First-principles data

We ran r2SCAN on Ag2BaF8 (space group I422) and found that its linear pressure coefficient of E_g is -48.2 meV/GPa, its computed bandgap volume deformation potential α_V is 1.25 eV, its computed rate of change of the minimum vertical gap with the natural logarithm of volume is 1.06 eV and its bulk modulus under hydrostatic loading is 26.0 GPa.